Calculated properties

formula & space group & functional & result \\
\hline
Ca1 O6 W2 & Pmn2$_1$ & r2SCAN & unit cell volume (Z = 2) 226.3 Å³ \\
PrBi & Fm-3m & r2SCAN+rVV10 & unit cell volume (8 atoms) 277.3 Å³; volume per atom 34.66 Å³ \\
La2 Mg1 Te4 & R$\bar{3}$m & PET-MAD-S 1.6+D3(BJ) (machine-learned potential) & unit cell volume (hexagonal axes, Z = 3) 744.1 Å³; volume per atom 35.43 Å³ \\
TlAg6O8(NO3) & Fmm2 & r2SCAN & unit cell volume 988.0 Å³; number of formula units Z 4 \\
Mn4 Si1 V3 & R$\bar{3}$m & PBEsol & unit cell volume (hexagonal axes, Z = 3) 269.3 Å³ \\
As3 Cu4 P1 Zn4 & I4mm & r2SCAN & conventional cell volume 362.9 Å³; number of formula units Z 2; volume per atom 15.12 Å³ \\
C12H16Cl2AuN4O2 & P-1 & r2SCAN+D4 & unit-cell volume 373.2 Å³; number of formula units Z 1 \\
N2 Pd1 Th2 & I4/mmm & r2SCAN & unit cell volume (Z = 2) 202.9 Å³; volume per atom 20.29 Å³ \\
Cu1 Mg1 P1 & Pnma & SevenNet-l3i5 (machine-learned potential) & unit-cell volume (12 atoms) 178.9 Å³; volume per atom 14.91 Å³ \\
Ag1 F8 Mo1 & I$\bar{4}$m2 & r2SCAN+U & unit-cell volume 271.2 Å³; number of atoms in the cell 20; volume per atom 13.56 Å³ \\
As1 Bi4 La5 & Immm & r2SCAN & volume of the unit cell 707.7 Å³; number of formula units Z 2 \\
As1 P1 & P$\bar{3}$m1 & HSE06+D3(BJ) & volume of the conventional unit cell 82.96 Å³; number of formula units Z 2 \\
Fe1 Se1 & P6$_3$/mmc & MACE-MPA-0 (machine-learned potential) & cell volume V (Z = 2) 64.12 Å³ \\
N5 Ta4 Ti1 & R$\bar{3}$m & r2SCAN & volume of the conventional unit cell (hexagonal axes) 628.8 Å³; number of atoms in the cell 60; volume per atom 10.48 Å³ \\
rock-salt NaCl & - & PBEsol & unit cell volume 175.2 Å³; number of atoms in the cell 8 \\
Ta2Ti2GeSi & P4mm & HSE06 & unit cell volume 94.60 Å³; number of formula units Z 1 \\